DFT results

Task: estimate the r2SCAN result for V₅Al₂C₃ (space group R3̄m).
Answer: unit cell volume (hexagonal axes, Z = 3) 337.7 Å³ and volume per atom 11.26 Å³